Q: What does r²SCAN+D3(BJ)-ATM give for Pt$_3$Pd (space group P6$_3$/mmc)?
A: The conventional cell volume (Z = 2) is 121.3 Å³ and the volume per atom is 15.16 Å³.

Q: What does r²SCAN0 give for jarandolite (CaB$_3$O$_4$(OH)$_3$)?
A: The cell volume (Z = 4) is 479.4 Å³ and the volume per atom is 8.560 Å³.

Q: What does r2SCAN meta-GGA give for D023 TiAl3 (space group I4/mmm)?
A: The volume of the unit cell (16 atoms) is 248.8 Å³.

Task: estimate the r2SCAN meta-GGA result for Mo2C (space group I4/mcm).
Answer: cell volume 140.6 Å³, number of atoms in the cell 12 and volume per atom 11.72 Å³

Q: What does PET-MAD-S 1.6 (machine-learned potential) give for FrPtH$_2$ (space group Cmcm)?
A: The unit cell volume is 389.7 Å³ and the number of formula units Z is 4.

Q: What does r²SCAN+U give for Na3Mn5O10 (space group C2/m)?
A: The cell volume V is 418.3 Å³, the number of atoms in the cell is 36 and the volume per atom is 11.62 Å³.

Q: What does r2SCAN meta-GGA give for Ti3CoN (space group Pm-3m)?
A: The volume of the unit cell is 66.55 Å³ and the number of atoms in the cell is 5.

Q: What does SCAN give for Al$_3$InN$_4$ (space group Pm$\bar{3}$m)?
A: The unit cell volume is 76.52 Å³ and the number of formula units Z is 1.

Task: estimate the r²SCAN+rVV10 result for Cu$_6$C$_5$N (space group P3m1).
Answer: conventional cell volume (12 atoms) 112.0 Å³ and volume per atom 9.330 Å³

Q: What does r²SCAN+rVV10 give for Hg4I (space group C2/m)?
A: The unit-cell volume (20 atoms) is 583.8 Å³ and the volume per atom is 29.19 Å³.

Task: estimate the optB88-vdW result for fluorite-type purple plague.
Answer: unit-cell volume (12 atoms) 222.0 Å³

Q: What does DFT (PBEsol) give for CoPt$_3$Al$_6$ (space group P3m1)?
A: The conventional cell volume (Z = 1) is 152.4 Å³ and the volume per atom is 15.24 Å³.